Computed values

Q: What does DFT-HSE06 give for La on Ti's site in amorphous TiO2 (remark: this method failed its lab check; a learned potential made the glass)?
A: The standard deviation over sites of the transition level above valence band (0/-1) is 0.15 eV.

Task: estimate the DFT-HSE06 result for O vacancy in amorphous Al2O3 (remark: this method failed its lab check; a learned potential made the glass).
Answer: standard deviation over sites of the transition level above valence band (+2/+1) 0.45 eV, standard deviation over sites of the transition level above valence band (+1/0) 0.59 eV, standard deviation over sites of the transition level above valence band (-1/-2) 0.51 eV, standard deviation over sites of the transition level above valence band (+2/0) 0.49 eV and standard deviation over sites of the transition level above valence band (0/-2) 0.32 eV

Q: What does DFT-HSE06 give for boron incorporated on the aluminum site (B_{Al}) in a-La–Al–O (20 at.% La, 20 at.% Al and 60 at.% O) (remark: this method failed its lab check; a learned potential made the glass)?
A: The standard deviation over sites of the transition level above valence band (+1/0) is 0.25 eV.

Q: What does DFT-HSE06 give for the lithium interstitial (Li_{i}) in a-Al–Si–O (25 at.% Al, 12.5 at.% Si and 62.5 at.% O) (remark: this method failed its lab check; a learned potential made the glass; HSE06 spreads holes too much in silica; the carrier often lies away from the defect)?
A: The standard deviation over sites of the transition level above valence band (+1/0) is 0.26 eV.

Task: estimate the DFT-HSE06 result for interstitial C in amorphous HfO2 (remark: this method failed its lab check; a learned potential made the glass).
Answer: standard deviation over sites of the transition level above valence band (+4/+2) 0.20 eV, standard deviation over sites of the transition level above valence band (+2/0) 0.35 eV, standard deviation over sites of the transition level above valence band (0/-2) 0.17 eV, standard deviation over sites of the transition level above valence band (-2/-4) 0.50 eV, standard deviation over sites of the transition level above valence band (+2/-2) 0.18 eV and standard deviation over sites of the transition level above valence band (+2/-4) 0.13 eV

Q: What does DFT-HSE06 give for the boron interstitial (B_{i}) in a-Y–O (40 at.% Y and 60 at.% O) (remark: this method failed its lab check; a learned potential made the glass)?
A: The standard deviation over sites of the transition level above valence band (+3/+1) is 0.37 eV.

Task: estimate the DFT-HSE06 result for tin incorporated on the aluminum site (Sn_{Al}) in a-Al–N (50 at.% Al and 50 at.% N) (remark: this method failed its lab check in oxides; a learned potential made the glass).
Answer: standard deviation over sites of the transition level above valence band (+1/0) 0.40 eV, standard deviation over sites of the transition level above valence band (0/-1) 0.70 eV and standard deviation over sites of the transition level above valence band (+1/-1) 0.53 eV

Q: What does DFT-HSE06 give for interstitial F in amorphous MgAl2O4 (remark: this method failed its lab check; a learned potential made the glass)?
A: The standard deviation over sites of the transition level above valence band (0/-1) is 0.24 eV.

Task: estimate the DFT-HSE06 result for platinum incorporated on the gallium site (Pt_{Ga}) in a-Ga–O (40 at.% Ga and 60 at.% O) (remark: this method failed its lab check; a learned potential made the glass; often metastable).
Answer: standard deviation over sites of the transition level above valence band (-1/-2) 0.24 eV, standard deviation over sites of the transition level above valence band (-2/-3) 0.88 eV and standard deviation over sites of the transition level above valence band (-1/-3) 0.39 eV